Neutral Hf_Ir in Ga₂Co₂Ir₂FeHf (#115) (32-atom simulation cell) was studied in PBEsol+DMFT, where its largest long-lived d-shell local moment in the paramagnetic state equals 2.402 μB and its largest instantaneous d-shell magnetic moment equals 2.656 μB.
Within r²SCAN+rVV10 and r²SCAN, CsDyZnTe3 (Cmcm) is found to have a hole Fröhlich coupling constant of 1.60, a binding energy of the hole polaron of 27 meV, a polaron mass for holes of 0.59 m_e and a mean longitudinal optical phonon energy of 17 meV.